{"compound": "K3MnNp2Te6", "space_group": "C2/m", "method": "r²SCAN+rVV10", "cohesive energy [eV/atom]": 3.78, "states at Fermi level [per eV per atom]": 0.23, "unenhanced Sommerfeld coefficient [mJ/(mol K²)]": 6.5, "density [g/cm³]": 5.62, "formation energy with spin-orbit coupling [eV/atom]": -1.167}
{"compound": "TiRh4Zn2Si", "space_group": "P4/mmm", "method": "r2SCAN meta-GGA", "energy above hull [meV/atom]": 0.0, "cohesive energy [eV/atom]": 5.06, "states at Fermi level [per eV per atom]": 0.23, "unenhanced Sommerfeld coefficient [mJ/(mol K²)]": 4.40, "density [g/cm³]": 9.66}
{"compound": "Ag3PdGaO4", "space_group": "No. 2", "method": "PET-MAD, harmonic, on a structure that the potential relaxed and DFT didn't", "ratio of the lowest phonon gap's upper edge to its lower (1 if there is no gap) by a learned potential": 1.03, "zero-point energy by a learned potential [meV per atom]": 53.6, "vibrational entropy at 298 K by a learned potential [J/(mol K)]": 234.9}
{"compound": "Ti6RhGa5", "space_group": "No. 71", "method": "r2SCAN meta-GGA", "energy above hull [meV/atom]": 25, "cohesive energy [eV/atom]": 4.55, "states at Fermi level [per eV per atom]": 0.63, "unenhanced Sommerfeld coefficient [mJ/(mol K²)]": 17.9, "density [g/cm³]": 6.65}
{"compound": "Nb6Co16Si7", "space_group": "No. 225", "method": "r2SCAN meta-GGA", "energy above hull [meV/atom]": 0.0, "cohesive energy [eV/atom]": 5.53, "states at Fermi level [per eV per atom]": 0.63, "unenhanced Sommerfeld coefficient [mJ/(mol K²)]": 43.2, "density [g/cm³]": 8.10}
{"compound": "Nb6MoSn", "space_group": "No. 200", "method": "r2SCAN meta-GGA", "energy above hull [meV/atom]": 23, "cohesive energy [eV/atom]": 6.07, "states at Fermi level [per eV per atom]": 0.63, "unenhanced Sommerfeld coefficient [mJ/(mol K²)]": 11.92, "density [g/cm³]": 8.85, "formation energy with spin-orbit coupling [eV/atom]": -0.131}
{"compound": "Cs2Pa3O8", "space_group": "No. 12", "method": "r2SCAN meta-GGA", "energy above hull [meV/atom]": 107, "cohesive energy [eV/atom]": 6.64, "states at Fermi level [per eV per atom]": 0.49, "unenhanced Sommerfeld coefficient [mJ/(mol K²)]": 14.9, "density [g/cm³]": 6.21, "formation energy with spin-orbit coupling [eV/atom]": -3.339}
{"compound": "CoPt2Ni3", "space_group": "No. 8", "method": "PBEsol+DMFT", "electronic heat capacity coefficient γ [mJ/(mol K²)]": 124.56}
{"compound": "Au5Sn alloyed with Cu at 2 of 20 Au positions", "method": "r2SCAN meta-GGA", "volume change on forming from the elements [%]": -4.08, "heat of formation [eV/atom]": -0.0264, "energy above competing phases [eV/atom]": 0.0470}
{"compound": "Hf3ZrH8", "space_group": "No. 139", "method": "PET-OMAD-S (machine-learned potential)", "mean linear thermal expansion coefficient at 300 K [10⁻⁶/K]": 6.721, "mean Grüneisen parameter at 300 K": 1.600, "heat capacity at constant pressure at 300 K [J/(mol K)]": 120.7, "entropy at 298.15 K [J/(mol K)]": 160.7}
{"compound": "Hf2ZrNi4Si4", "space_group": "No. 71", "method": "r²SCAN+DMFT at 600 K with a fixed double counting", "magnetic ions' share of the states at the poorer edge of the gap by DMFT, taken as 0 if there is no gap or a wide band sets it [%]": 0.00, "electronic heat capacity coefficient by DMFT [mJ/(mol K²)]": 4.15}
{"compound": "Cu6CoO8", "space_group": "No. 225", "method": "r²SCAN+U", "states at Fermi level [per eV per atom]": 0.20, "unenhanced Sommerfeld coefficient [mJ/(mol K²)]": 7.2, "density [g/cm³]": 5.18}
{"compound": "crystalline NiGa", "method": "r2SCAN meta-GGA", "volume change on forming from the elements [%]": -19.8, "heat of formation [kJ/mol]": -69.6, "energy above competing phases [kJ/mol]": 7.6, "Young's modulus [GPa]": 140, "bulk modulus [GPa]": 176, "shear modulus [GPa]": 51}
{"compound": "MoIr4Al3", "space_group": "No. 123", "method": "PBEsol+DMFT", "electronic heat capacity coefficient γ [mJ/(mol K²)]": 17.088}
{"compound": "Sc6RuAl3", "space_group": "No. 11", "method": "r2SCAN meta-GGA", "energy above hull [meV/atom]": 33, "cohesive energy [eV/atom]": 4.57, "states at Fermi level [per eV per atom]": 0.57, "unenhanced Sommerfeld coefficient [mJ/(mol K²)]": 13.4, "density [g/cm³]": 3.79}
{"compound": "Co3Pd2Pt3", "space_group": "No. 156", "method": "PBEsol+DMFT", "electronic heat capacity coefficient γ [mJ/(mol K²)]": 208.40}
{"compound": "Ca2Fe2Ge2N(010) surface", "space_group": "No. 12", "system": "3.9 Å film", "method": "PBEsol+DMFT", "electronic heat capacity coefficient γ [mJ/(mol K²)]": 14.791}
{"compound": "ZrCo2Ge2", "space_group": "No. 139", "method": "r2SCAN meta-GGA", "energy above hull [meV/atom]": 47, "cohesive energy [eV/atom]": 5.00, "states at Fermi level [per eV per atom]": 0.48, "unenhanced Sommerfeld coefficient [mJ/(mol K²)]": 5.70, "density [g/cm³]": 8.08}
{"compound": "Co3Si", "space_group": "No. 225", "system": "on the lattice of Ru3Si", "method": "PBEsol+DMFT", "electronic heat capacity coefficient γ [mJ/(mol K²)]": 16.188}
{"compound": "Sc4MgAu5", "space_group": "P4/mmm", "method": "r2SCAN meta-GGA", "energy above hull [meV/atom]": 17, "cohesive energy [eV/atom]": 4.31, "states at Fermi level [per eV per atom]": 0.56, "unenhanced Sommerfeld coefficient [mJ/(mol K²)]": 13.1, "density [g/cm³]": 10.36, "formation energy with spin-orbit coupling [eV/atom]": -0.842}
{"compound": "amorphous (ZnO)0.473(Al2O3)0.229(In2O3)0.198(Ga2O3)0.099", "method": "r²SCAN+rVV10", "remark": "a learned potential made the glass", "vibrational entropy at 300 K [k_B per atom]": 2.36, "zero-point energy [meV/atom]": 70.6}
{"compound": "Hf2Ti3Fe", "space_group": "R-3m", "method": "PBEsol+DMFT", "electronic heat capacity coefficient γ [mJ/(mol K²)]": 12.900}
{"compound": "amorphous Ge26Te34Se40", "method": "r²SCAN+rVV10", "remark": "a learned potential made the glass", "vibrational entropy at 300 K [k_B per atom]": 5.26, "zero-point energy [meV/atom]": 24.5}
{"compound": "FeSi5", "space_group": "No. 140", "method": "PBEsol+DMFT", "electronic heat capacity coefficient γ [mJ/(mol K²)]": 4.428}